r2SCAN+U gives rhombohedral Sr3InCrO6 (space group R-3c) a rms displacement along one axis at 0 K (Sr) of 0.038 Å, a rms displacement along one axis at 0 K (In) of 0.033 Å, a rms displacement along one axis at 0 K (Cr) of 0.036 Å and a rms displacement along one axis at 0 K (O) of 0.057 Å.

r²SCAN gives rhombohedral AcMg4In2 (space group R-3m) a unscreened plasma energy of free electrons of 4.10 eV, a least unscreened plasma energy over polarisations of 3.77 eV, a lowest plasmon of 11.27 eV, a plasmonic quality −ε1/ε2 at 633 nm of 0.06, a sunlight absorbed by an opaque piece of 38 % and a daylight through a 10 nm film of 14 %.

r2SCAN+rVV10 predicts that monoclinic GeH3SBr3 (space group Pc) has a mean Bader basin volume (Ge) of 18.5 Å³, a mean Bader basin volume (H) of 5.0 Å³, a mean Bader basin volume (S) of 25.8 Å³ and a mean Bader basin volume (Br) of 38.0 Å³.

r2SCANh gives GeSeS (space group P21/c) an electronic permittivity of 4.90, a lowest optical vibration at Γ of 50 cm⁻¹ and a highest vibration at Γ, with the longitudinal shift of 415 cm⁻¹.

r²SCAN gives orthorhombic Co3Ni5 (space group Pmm2) a nearest neighbours (Co–Co) of 2.44 Å, a nearest neighbours (Co–Ni) of 2.45 Å and a nearest neighbours (Ni–Ni) of 2.45 Å.

r2SCAN with spin–orbit coupling gives free holes in orthorhombic La4N2S3 (space group Pnnm) a Seebeck coefficient at 600 K (doping 1e+18 per cm³) of 643 μV/K, a Seebeck coefficient at 600 K (doping 1e+19 per cm³) of 445 μV/K, a Seebeck coefficient at 600 K (doping 1e+20 per cm³) of 249 μV/K and a Seebeck coefficient at 600 K (doping 1e+21 per cm³) of 83 μV/K.

PET-MAD-S 1.6 (machine-learned potential) predicts that tetragonal magnesium indium selenide (space group I-42m) (+1.6% biaxial strain in the (110) plane, other dimensions held) has a lowest optical phonon at the zone centre (negative if imaginary) of 65.55 cm⁻¹.

r2SCAN shifted to the HSE06 gap predicts that orthorhombic CuGa2O(SeO3)3 (space group Pmna) has an onset of direct absorption at 1 per μm of 3.52 eV, a calculated onset above band gap of 0.12 eV, a direct absorption at 589 nm of 0.00 per μm and an efficiency of an ideal solar cell 0.5 μm thick by direct absorption of 1.0 %.

r²SCAN gives a random substitutional alloy of CaCu1.5Au0.5Si2 (space group I4/mmm) a mixing energy of -0.1 meV/atom, an interaction parameter of -0.002 eV per shared site, a density of 5.75 g/cm³ and a volume above Vegard's law of 0.2 %.

r²SCAN gives the (11-20) face of trigonal Fe2Ge (space group P-3m1) a work function of 4.6 eV.

PBEsol predicts that beta1-Cu3Al has a density of states within about 0.2 eV of the Fermi level of 0.266 states/eV per atom and a mean Fermi velocity of 11.82 10⁵ m/s.

r²SCAN predicts that Ni2RhSn (space group C2/m) has a states at the Fermi level per eV per atom of its element (Ni 3d) of 0.97, a states at the Fermi level per eV per atom of its element (Rh 4d) of 0.69, a states at the Fermi level per eV per atom of its element (Sn 5s) of 0.034 and a states at the Fermi level per eV per atom of its element (Sn 5p) of 0.20.

r²SCAN predicts that rhombohedral ordered In0.8Ga0.2Sb (space group R-3m) (at 2 GPa) has a density of states within about 0.2 eV of the Fermi level of 0.547 states/eV per atom.

r²SCAN gives the phosphorus-sulfur pair (PGe–SGe) in diamond-cubic germanium (space group Fd-3m) (remark: at or just beyond a band edge in HSE06) a transition level above valence band (+1/-1) of 0.61 eV.

r2SCAN+D3(BJ) gives monoclinic HgSbP (space group Cm) a density of states within about 0.2 eV of the Fermi level of 0.077 states/eV per atom.

HSE06 predicts that the 3d5/2 core orbital of selenium in cubic ordered CdTe0.875Se0.125 (space group F-43m) has a binding energy from the valence band top of 52.70 eV.

HSE06 predicts that triclinic C7H8O2S (space group P-1) has a calculated band gap of 3.5 eV.

HSE06 gives a lithium-on-gallium substitution (LiGa) in GaO glass (atomic ratio Ga:O = 40:60) (remark: this method failed its lab check; a learned potential made the glass) a standard deviation over sites of the transition level above valence band (0/-1) of 0.36 eV, a standard deviation over sites of the transition level above valence band (-1/-2) of 0.22 eV and a standard deviation over sites of the transition level above valence band (0/-2) of 0.26 eV.

r²SCAN gives orthorhombic Cu2PdSn (space group Pmmn) a states at Fermi level with spin-orbit coupling of 0.35 per eV per atom.

r²SCAN gives InGaPAs (space group P3m1) (+1.6% biaxial strain in the (10-10) plane, other dimensions held) a mean distance to the nearest neighbour of 2.497 Å, a shortest distance from P to its first shell of neighbours of 2.399 Å and a longest distance from P to its first shell of neighbours of 2.602 Å.

r²SCAN gives orthorhombic Pd5Sn (space group Cmme) a permittivity at 633 nm (ε1) of -9.9 and a permittivity at 633 nm (ε2) of 19.

r2SCAN+rVV10 gives hexagonal Ca2Sn3Bi3 (space group P-62m) a volume of 30 Å³/atom.

HSE06 with spin–orbit coupling predicts that electrons in BaYAuSe3 (space group Cmcm) has a Seebeck coefficient at 300 K (doping 1e+18 per cm³) of -487 μV/K, a Seebeck coefficient at 300 K (doping 1e+19 per cm³) of -292 μV/K, a Seebeck coefficient at 300 K (doping 1e+20 per cm³) of -124 μV/K and a Seebeck coefficient at 300 K (doping 1e+21 per cm³) of -33 μV/K.

r2SCAN+U gives monoclinic Co3(C2O4)(SeO3)2 (space group C2/m) an electrons per atom (filled shells, Co 3d) of 7.2, a band centre from the valence band top (filled shells, Co 3d) of -2.49 eV, an electrons per atom (filled shells, C 2p) of 1.9, a band centre from the valence band top (filled shells, C 2p) of -7.30 eV, an electrons per atom (filled shells, Se 4p) of 2.1 and a band centre from the valence band top (filled shells, Se 4p) of -5.41 eV.

r²SCAN predicts that orthorhombic ordered Sn0.75Ge0.25O2 (space group Immm) has a thermal expansion at 300 K (a) of 3.5 ppm/K, a thermal expansion at 300 K (b) of 4.5 ppm/K and a thermal expansion at 300 K (c) of 5.2 ppm/K.

r²SCAN predicts that the (0 1 1) face of orthorhombic Ti5P3 (space group Pnma) has a surface energy of 1.6 J/m2.

r²SCAN predicts that tetragonal MgGa (space group I4_1/a) has a phonon-limited resistivity at 300 K of 23 μΩ cm.

r2SCAN+rVV10 with HSE06 band edges gives an yttrium-on-calcium substitution (YCa) in monoclinic CaLaAgTe3 (space group P2_1/m) (in the growth that favours it most) a formation energy with Fermi level in mid gap of -0.17 eV.

HSE06 gives the boron-sulfur pair (BAl–SN) in wurtzite aluminum nitride (space group P6_3mc) a metastable transition level above valence band (+1/0) of 5.15 eV, a metastable transition level below conduction band (+1/0) of 0.44 eV, a metastable transition level above valence band (0/-1) of 5.10 eV and a metastable transition level below conduction band (0/-1) of 0.50 eV.

HSE06 gives rhombohedral CsZn2SbBr8 (space group R-3) a calculated band gap of 3.5 eV.

r²SCAN gives tetragonal V3Mn2Ru (space group P4/mmm) a quadrupole coupling size (Ru) of 25.9 MHz and a highest NQR line (Ru) of 7.76 MHz.

r²SCAN predicts that orthorhombic Er6Ni2Sn (space group Immm) has a states at the Fermi level of 0.77 per eV per atom.